Hf5TiN5 in C2/m by r2SCAN => energy above the ground-state hull 71 meV/atom, atomisation energy per atom 7.22 eV atom⁻¹, DOS(EF) 0.34 per eV per atom, band value of the electronic specific heat coefficient 8.9 mJ/(mol K²), ρ 12.45 g/cm^3, formation energy with SOC -1.720 eV atom⁻¹
Zr5Co4Zn in P4/mmm by r2SCAN => energy above the ground-state hull 7 meV/atom, atomisation energy per atom 5.19 eV atom⁻¹, DOS(EF) 0.44 per eV per atom, band value of the electronic specific heat coefficient 10.4 mJ/(mol K²), ρ 7.43 g/cm^3
orthorhombic Mn2CoPt5 in Pbam, orthorhombic by r2SCAN => energy above the ground-state hull 19 meV/atom, atomisation energy per atom 5.42 eV atom⁻¹, DOS(EF) 0.49 per eV per atom, band value of the electronic specific heat coefficient 9.20 mJ/(mol K²), ρ 16.29 g/cm^3, formation energy with SOC -0.450 eV atom⁻¹
tetragonal La4PdIn3 in P4/mmm, tetragonal by r2SCAN => energy above the ground-state hull 54 meV/atom, atomisation energy per atom 4.04 eV atom⁻¹, DOS(EF) 0.71 per eV per atom, band value of the electronic specific heat coefficient 13.44 mJ/(mol K²), ρ 7.14 g/cm^3